Computed values

[r²SCAN] Hf4C3N (space group Pm-3m): SC gap = 0.021 meV, London penetration depth λL = 45 nm, coherence length = 6400 nm, electronic specific heat coefficient γ including electron-phonon enhancement = 4.1 mJ/(K² mol of formula units), electronic density of states N(EF) for both spin directions = 0.16 per eV per atom, Drude plasma energy = 5.0 eV
[r²SCAN] TiMo2AlC2 (space group P63/mmc): SC gap = 0.53 meV, superconducting gap spread = 25 %, London penetration depth λL = 74 nm, coherence length = 81 nm, electronic specific heat coefficient γ including electron-phonon enhancement = 11 mJ/(K² mol of formula units), electronic density of states N(EF) for both spin directions = 0.50 per eV per atom
[r²SCAN] anti-Th3P4-type La4Sb3: SC gap = 0.41 meV, superconducting gap spread = 20 %, London penetration depth λL = 120 nm, coherence length = 64 nm, electronic specific heat coefficient γ including electron-phonon enhancement = 33 mJ/(K² mol of formula units), electronic density of states N(EF) for both spin directions = 1.20 per eV per atom
[r²SCAN] LuRhAl (space group Pnma): SC gap = 0.11 meV, London penetration depth λL = 63 nm, coherence length = 560 nm, electronic specific heat coefficient γ including electron-phonon enhancement = 5.3 mJ/(K² mol of formula units), electronic density of states N(EF) for both spin directions = 0.51 per eV per atom, Drude plasma energy = 3.9 eV
[PBEsol with spin–orbit coupling] ScPtIn (space group P-62m): SC gap = 0.18 meV, superconducting gap spread = 83 %, London penetration depth λL = 75 nm, coherence length = 240 nm, electronic specific heat coefficient γ including electron-phonon enhancement = 8.0 mJ/(K² mol of formula units), electronic density of states N(EF) for both spin directions = 0.72 per eV per atom
[r²SCAN] TaTe3 (space group Cmcm): SC gap = 0.12 meV, London penetration depth λL = 78 nm, coherence length = 540 nm, electronic specific heat coefficient γ including electron-phonon enhancement = 6.2 mJ/(K² mol of formula units), electronic density of states N(EF) for both spin directions = 0.44 per eV per atom, Drude plasma energy = 3.1 eV
[PBEsol with spin–orbit coupling] MgTa3Ru4 (space group I4/mmm): SC gap = 0.056 meV, London penetration depth λL = 69 nm, coherence length = 980 nm, electronic specific heat coefficient γ including electron-phonon enhancement = 13 mJ/(K² mol of formula units), electronic density of states N(EF) for both spin directions = 0.50 per eV per atom, Drude plasma energy = 3.4 eV
[r²SCAN] CoGa4Al (space group I4/mcm): SC gap = 0.51 meV, superconducting gap spread = 55 %, London penetration depth λL = 87 nm, coherence length = 90 nm, electronic specific heat coefficient γ including electron-phonon enhancement = 8.8 mJ/(K² mol of formula units), electronic density of states N(EF) for both spin directions = 0.37 per eV per atom
[r²SCAN] Ti6O (space group P-31c): SC gap = 0.14 meV, superconducting gap spread = 120 %, London penetration depth λL = 110 nm, coherence length = 230 nm, electronic specific heat coefficient γ including electron-phonon enhancement = 14 mJ/(K² mol of formula units), electronic density of states N(EF) for both spin directions = 0.56 per eV per atom
[PBEsol with spin–orbit coupling] La2Au3GaAl4 (space group P-4m2): SC gap = 0.019 meV, London penetration depth λL = 53 nm, coherence length = 4800 nm, electronic specific heat coefficient γ including electron-phonon enhancement = 13 mJ/(K² mol of formula units), electronic density of states N(EF) for both spin directions = 0.40 per eV per atom, Drude plasma energy = 4.4 eV
[r²SCAN] LaAg2Zn3 (space group P6/mmm): SC gap = 0.24 meV, superconducting gap spread = 74 %, London penetration depth λL = 49 nm, coherence length = 360 nm, electronic specific heat coefficient γ including electron-phonon enhancement = 10 mJ/(K² mol of formula units), electronic density of states N(EF) for both spin directions = 0.46 per eV per atom
[PBEsol with spin–orbit coupling] NbTe3 (space group Cmcm): SC gap = 0.063 meV, London penetration depth λL = 82 nm, coherence length = 970 nm, electronic specific heat coefficient γ including electron-phonon enhancement = 6.3 mJ/(K² mol of formula units), electronic density of states N(EF) for both spin directions = 0.47 per eV per atom, Drude plasma energy = 2.9 eV